- ordered Hf$_{0.875}$Zr$_{0.125}$O$_{2}$ (P-1), $\mathrm{Ta_{Hf}}$ defect: the study of a defect in HSE06 (with r²SCAN's lattice and size correction) depth of the defect donor level from the conduction band edge (HSE06 hybrid functional) 1.14 eV, E$_{A}$ − E$_{VBM}$ of the defect (HSE06) 5.09 eV, deepest defect energy level above the VBM or below the CBM, whichever is closer (DFT-HSE06) 1.14 eV